Calculations on RbMgVI6 (space group C2) with r2SCAN+U+rVV10 yield a hull distance of 56 meV atom⁻¹, a volumetric mass density of 4.13 g/cc and a formation enthalpy with spin-orbit coupling of -0.989 eV atom⁻¹.
With r2SCAN+rVV10, we obtain for SbSeCl (space group Pnma) a hull distance of 0.0 meV atom⁻¹, a cohesive energy per atom of 2.93 eV atom⁻¹, a volumetric mass density of 4.99 g/cc and a formation enthalpy with spin-orbit coupling of -0.655 eV atom⁻¹.
With r2SCAN+rVV10, we obtain for CsHg<sub>2</sub>Br<sub>4</sub> (space group P1) a hull distance of 54 meV atom⁻¹, a cohesive energy per atom of 2.10 eV atom⁻¹, a volumetric mass density of 5.51 g/cc and a formation enthalpy with spin-orbit coupling of -0.931 eV atom⁻¹.
Calculations on K2MgBeAs2 (space group Ibam) with DFT-r2SCAN yield a hull distance of 75 meV atom⁻¹, a cohesive energy per atom of 2.79 eV atom⁻¹ and a volumetric mass density of 3.02 g/cc.
With DFT-r2SCAN, we obtain for RbVOF<sub>4</sub> (space group P2<sub>1</sub>/c) a hull distance of 0.0 meV atom⁻¹, a cohesive energy per atom of 4.75 eV atom⁻¹ and a volumetric mass density of 3.48 g/cc.
Calculations on KInSn2Br6 (space group C2/c) with r2SCAN+rVV10 yield a hull distance of 53 meV atom⁻¹, a cohesive energy per atom of 2.95 eV atom⁻¹, a volumetric mass density of 4.39 g/cc and a formation enthalpy with spin-orbit coupling of -1.005 eV atom⁻¹.
With r2SCAN+rVV10, we obtain for C3H6N10O (space group P21/c) a hull distance of 357 meV atom⁻¹, a cohesive energy per atom of 4.34 eV atom⁻¹ and a volumetric mass density of 1.72 g/cc.
With r2SCAN+rVV10, we obtain for SrLaAsSe (space group R3m) a hull distance of 65 meV atom⁻¹, a cohesive energy per atom of 5.03 eV atom⁻¹ and a volumetric mass density of 5.23 g/cc.
Calculations on TlAlIrO<sub>6</sub> (space group P-31c) with DFT-r2SCAN yield a hull distance of 62 meV atom⁻¹, a cohesive energy per atom of 4.74 eV atom⁻¹, a volumetric mass density of 8.33 g/cc and a formation enthalpy with spin-orbit coupling of -1.423 eV atom⁻¹.
Calculations on AuGaTe<sub>2</sub> (space group P1) with r2SCAN+rVV10 yield a hull distance of 86 meV atom⁻¹, a cohesive energy per atom of 3.14 eV atom⁻¹, a volumetric mass density of 7.17 g/cc and a formation enthalpy with spin-orbit coupling of -0.166 eV atom⁻¹.
Calculations on Li2PuF8 (space group C2/m) with DFT-r2SCAN yield a hull distance of 85 meV atom⁻¹, a cohesive energy per atom of 4.19 eV atom⁻¹, a volumetric mass density of 5.01 g/cc and a formation enthalpy with spin-orbit coupling of -3.013 eV atom⁻¹.
Calculations on In2P2S6 (space group Pc) with r2SCAN+rVV10 yield a hull distance of 135 meV atom⁻¹, a cohesive energy per atom of 3.49 eV atom⁻¹ and a volumetric mass density of 3.36 g/cc.
Calculations on Li<sub>3</sub>AlSb<sub>2</sub> (space group Ibam) with DFT-r2SCAN yield a hull distance of 36 meV atom⁻¹, a cohesive energy per atom of 2.80 eV atom⁻¹, a volumetric mass density of 3.67 g/cc and a formation enthalpy with spin-orbit coupling of -0.565 eV atom⁻¹.
Calculations on Cs2NpO4 (space group I4/mmm) with DFT-r2SCAN yield a hull distance of 0.0 meV atom⁻¹, a cohesive energy per atom of 5.14 eV atom⁻¹, a volumetric mass density of 6.58 g/cc and a formation enthalpy with spin-orbit coupling of -2.733 eV atom⁻¹. In experiments on it, the formation enthalpy is -1788.1 kJ/mol (298.15 K).
Calculations on PuAlBa2S5 (space group Cmc2_1, #36) with r2SCAN+rVV10 yield a hull distance of 34 meV atom⁻¹, a cohesive energy per atom of 5.11 eV atom⁻¹, a volumetric mass density of 4.93 g/cc and a formation enthalpy with spin-orbit coupling of -2.074 eV atom⁻¹.
Calculations on RbCaScCl<sub>6</sub> (space group P-31c) with r2SCAN+rVV10 yield a hull distance of 22 meV atom⁻¹, a cohesive energy per atom of 4.26 eV atom⁻¹ and a volumetric mass density of 2.28 g/cc.